DFT results

PBEsol gives Au substituting for Ni (site 2 of 3) in Ba6Ni5O15 (R32) (1 in 5) an energy of substitution of 2.99 eV.

r2SCAN+rVV10 gives ZnAl2O4(100)/InP(100), coincidence cell 2 a shortest nearest-neighbor distance across the interface of 2.15 Å and an interface dipole Δ of 0.756 eV.

r2SCAN gives orthorhombic ordered Ga0.25Al0.75N (Pmn21, orthorhombic) an electron Fröhlich parameter α_e of 0.665, an electron polaron binding energy E_p of 71 meV, a polaronic electron mass of 0.34 m_0, a dimensionless Fröhlich hole–phonon coupling constant of 1.47 and an E_bind of the hole polaron of 159 meV.

r2SCAN gives SrCoGa5 (P4/mmm) a ρ × λ (worst axis) of 27.5 ×10⁻¹⁶ Ω m².

r2SCAN gives orthorhombic HfSn2O6 (Pnnm, orthorhombic) a shear modulus μ of 102 GPa and a Young's modulus of 263 GPa.

r2SCAN predicts that hexagonal InTi4N3 (10-11) (P63/mmc, hexagonal) (Ti termination above N (out of TiN), In, Ti, Ti, Ti, N, N, TiN, Ti, In, N and Ti) has a WF of 3.20 eV.

DD-RSH-CAM gives interstitial H (H_i) in rhombohedral KZn4P3 (R-3m, rhombohedral) a charge-state transition level (+/-) referenced to the VBM of 1.07 eV and a charge-state transition level (+/-) under the CBM of 0.35 eV.

LDA predicts that rutile TaO2 (P42/mnm) has a DOS within ~0.2 eV of E_F of 0.403 states/eV per atom.